Simulation summary

According to r²SCAN, Sr3GeO5 in I4cm has a mean electron effective mass of 0.42 electron masses.

At the vdW-DF-C09 level, Cu2CdGeS3Te in Cm (remark: doubtful: the gap is so narrow that the bands may be inverted) shows a mean electron effective mass of 0.07 electron masses.

At the r²SCAN level, Zn3InGaSe6 in R3 shows a mean electron effective mass of 0.16 electron masses.

At the r2SCAN+rVV10 level, TlPbTmCl6 in P-31c shows a mean electron effective mass of 1.50 electron masses.

At the MS0 level, NaLiSn2I6 in R3 (remark: doubtful) shows a mean electron effective mass of 0.50 electron masses.

At the r²SCAN level, Rb2NaDyF6 in Fm-3m shows a mean electron effective mass of 0.51 electron masses.

At the r2SCAN+rVV10 level, C13H11ClN2OPt in P-1 shows a mean electron effective mass of 4.10 electron masses.

At the r2SCAN+U level, Cr2SiO4 in Fddd shows a mean electron effective mass of 1.90 electron masses.

According to r²SCAN, Ba4CaTe5 in R-3m has a mean electron effective mass of 0.38 electron masses.

At the r²SCAN level, RbPmF4 in Pnma shows a mean electron effective mass of 0.64 electron masses.

At the r2SCAN+U level, CdNiF5 in C2/c shows a mean electron effective mass of 1.60 electron masses.

At the r²SCAN level, Cs2ZnRu(CN)6 in Fm-3m shows a mean electron effective mass of 4.40 electron masses.